Calculated properties

Task: estimate the MACE-MPA-0 (machine-learned potential) result for La2MnCoPb2 in P-4m2, No. 115.
Answer: cell volume (6 atoms) 160.3 Å³ and volume per atom 26.71 Å³

Task: estimate the DFT-r2SCAN result for BaAlSbO in P6_3mc, No. 186.
Answer: cell volume (8 atoms) 207.9 Å³

Task: estimate the r²SCAN+rVV10 result for ZrAg5 in Cmmm, No. 65.
Answer: cell volume (12 atoms) 214.6 Å³

Task: estimate the DFT-r2SCAN result for Pd2AsSe in P2_1/c, No. 14.
Answer: cell volume (Z = 4) 290.7 Å³

Task: estimate the DFT-r2SCAN result for NaCuO in I4/mmm, No. 139.
Answer: cell volume (24 atoms) 355.4 Å³ and volume per atom 14.81 Å³

Task: estimate the DFT-r2SCAN result for MnRhTe4 in P21/c.
Answer: cell volume 294.5 Å³ and number of atoms in the cell 12

Task: estimate the DFT-r2SCAN result for NiPd2Zn in P4/mmm, No. 123.
Answer: cell volume 53.76 Å³ and number of formula units Z 1

Task: estimate the DFT (LDA) result for InS in P6_3/mmc, No. 194.
Answer: cell volume (Z = 4) 200.4 Å³

Task: estimate the SevenNet-0 (machine-learned potential) result for Ti4Co3Ni5Sn4 in P-43m, No. 215.
Answer: cell volume 227.1 Å³, number of atoms in the cell 16 and volume per atom 14.19 Å³

Q: What does rev-vdW-DF2 give for Ge2ScBiSb2Te8 in R3m, No. 160?
A: The cell volume (hexagonal axes, 42 atoms) is 1313 Å³.

Q: What does MACE-MPA-0 (machine-learned potential) give for alpha-Ti in P6_3/mmc, No. 194?
A: The cell volume is 34.56 Å³ and the number of atoms in the cell is 2.

Task: estimate the DFT-HSE06 result for In4GaAs4Sb in R3m, No. 160.
Answer: cell volume (hexagonal axes) 859.8 Å³ and number of formula units Z 3

Q: What does SevenNet-0 (machine-learned potential) give for ZrRhAg2 in I4/mmm, No. 139?
A: The cell volume is 139.7 Å³ and the number of atoms in the cell is 8.

Q: What does PET-MAD-S 1.6 (machine-learned potential) give for γ-Ba4Ta2O9 in P6_3/m, No. 176?
A: The cell volume is 531.0 Å³, the number of formula units Z is 2 and the volume per atom is 17.70 Å³.

Task: estimate the DFT-r2SCAN result for Mn2TiAl in P4/mmm.
Answer: cell volume 58.96 Å³ and number of formula units Z 1

Q: What does DFT-PBEsol give for ordered Ta0.5Nb0.5Pd3 in P2_1/m, No. 11?
A: The cell volume (16 atoms) is 239.3 Å³.

Task: estimate the r²SCAN-L result for CeRu4P12 in Im-3, No. 204.
Answer: cell volume (Z = 2) 530.1 Å³ and volume per atom 15.59 Å³

Q: What does DFT-r2SCAN give for Zr4C2O in C2/m, No. 12?
A: The cell volume (14 atoms) is 203.4 Å³.

Task: estimate the DFT-r2SCAN result for Mg3Pd4Si in P4/mmm, No. 123.
Answer: cell volume 122.2 Å³ and number of atoms in the cell 8

Task: estimate the DFT-r2SCAN result for AuRhO2 in P6_3/mmc, No. 194.
Answer: cell volume 101.6 Å³ and number of formula units Z 2

Task: estimate the LDA+U result for BaTiWO6 in P312, No. 149.
Answer: cell volume 128.8 Å³ and number of formula units Z 1

Task: estimate the DFT-r2SCAN result for KCuCoSe2 in I-4m2, No. 119.
Answer: cell volume 219.6 Å³ and number of atoms in the cell 10

Q: What does MACE-MPA-0 (machine-learned potential) give for VSn2 in Fddd, No. 70?
A: The cell volume is 980.1 Å³ and the number of formula units Z is 16.

Q: What does rev-vdW-DF2 give for 3R-Lu2CCl2?
A: The cell volume (hexagonal axes) is 301.5 Å³, the number of formula units Z is 3 and the volume per atom is 20.10 Å³.

Task: estimate the PET-OMAD-S (machine-learned potential) result for YAgSe2 in C2, No. 5.
Answer: cell volume 191.6 Å³ and number of formula units Z 2

Task: estimate the MACE-MPA-0 (machine-learned potential) result for InScTe3 in Cc (remark: doubtful: it relaxed to a cell whose proportions differ from the given one's by over 8%).
Answer: cell volume 754.2 Å³ and number of formula units Z 4

Q: What does DFT-r2SCAN give for KRbSnI6 in Pc, No. 7?
A: The cell volume (18 atoms) is 786.5 Å³ and the volume per atom is 43.69 Å³.

Task: estimate the LAK result for ScPb2NbO6 in Amm2, No. 38.
Answer: cell volume (20 atoms) 290.6 Å³

Task: estimate the DFT-r2SCAN result for RhCdSn in P4/nmm, No. 129.
Answer: cell volume 120.1 Å³ and number of formula units Z 2

Q: What does DFT-r2SCAN give for YZrB4 in P6/mmm, No. 191?
A: The cell volume (Z = 1) is 66.84 Å³.

Q: What does SevenNet-l3i5 (machine-learned potential) give for rock-salt ZrN in Fm-3m, No. 225?
A: The cell volume (Z = 4) is 98.26 Å³.

Q: What does SCAN give for RuO2 in Pa-3, No. 205?
A: The cell volume (12 atoms) is 114.0 Å³.